Calculated properties

Task: estimate the GW (G₀W₀@HSE06) result for ordered GeTe0.25Se0.75 [R3m, rhombohedral].
Answer: calculated energy gap 0.4 eV